DFT-PBEsol run on tetragonal ordered Hg0.25Mg0.75S (space group P-4m2) finished: static dielectric constant ε0 = 9
HSE06 + spin-orbit coupling run on ThTa2O7 (space group C2/m), holes finished: Seebeck coefficient at room temperature and a carrier concentration of 1e+18 cm⁻³ = 632 μV K⁻¹, Seebeck coefficient at room temperature and a carrier concentration of 1e+19 cm⁻³ = 434 μV K⁻¹, Seebeck coefficient at room temperature and a carrier concentration of 1e+20 cm⁻³ = 240 μV K⁻¹, Seebeck coefficient at room temperature and a carrier concentration of 1e+21 cm⁻³ = 72 μV K⁻¹